Ca3Cr3N5 in P-1 / r2SCAN meta-GGA / rms displacement at 298 K (N, a) 0.095 Å / rms displacement at 298 K (N, b) 0.100 Å / rms displacement at 298 K (N, c) 0.094 Å